Simulation summary

Ca3PCl3 (space group Pm-3m)
functional: DFT-PBE
conventional cell volume (7 atoms): 186.1 Å³

Ta2WCN2 (space group Amm2)
functional: PET-MAD-S 1.6 (machine-learned potential)
conventional cell volume (Z = 2): 128.4 Å³
volume per atom: 10.70 Å³

Cr<sub>2</sub>GeS<sub>4</sub> (space group Ima2, No. 46)
functional: DFT-r2SCAN
conventional cell volume: 523.9 Å³
number of atoms in the cell: 28

Ti<sub>3</sub>O<sub>5</sub>(OH)<sub>2</sub> (space group C2/m, No. 12)
functional: r2SCANh
conventional cell volume (Z = 4): 555.4 Å³
volume per atom: 11.57 Å³